When monoclinic HfMg2O8SnZn2 [C2/m, #12] is calculated with DFT (PBEsol), the lowest optical phonon at the zone centre (negative if imaginary) is 77.79 cm⁻¹.
When orthorhombic MgPb2S3 [Immm, #71] is calculated with PET-OMAD-S (machine-learned potential), the lowest optical phonon at the zone centre (negative if imaginary) is -72.36 cm⁻¹.